DFT results

## Mn3Sr4O10 (space group Cmce)
Boltzmann equation in r²SCAN+U results
off-diagonal share of the phonon thermal conductivity at room temperature in an r2SCAN+U BTE calculation: 26.49 %
r2SCAN+U BTE mode-averaged phonon linewidth normalized by frequency at room temperature: 3.13 %

## Cu2BaO3 (space group Cmmm)
Boltzmann equation in r²SCAN+U results
off-diagonal share of the phonon thermal conductivity at room temperature in an r2SCAN+U BTE calculation: 3.56 %
mean fractional phonon linewidth ⟨Γ/ω⟩ at room temperature from r²SCAN+U: 2.5 %

## Mg2Ge3O8 (space group P63mc)
Boltzmann equation in r²SCAN+U results
off-diagonal share of the phonon thermal conductivity at room temperature in an r2SCAN+U BTE calculation: 4.12 %
r2SCAN+U Boltzmann-transport phonon thermal conductivity anisotropy factor (highest/lowest direction) at room temperature: 1.57
smallest principal value of the lattice thermal conductivity tensor at room temperature from the Boltzmann transport equation with r²SCAN+U: 9.85 W/m-K
r2SCAN+U BTE mode-averaged phonon linewidth normalized by frequency at room temperature: 1.31 %
average lattice thermal conductivity at room temperature (r2SCAN+U): 13.6 W/m-K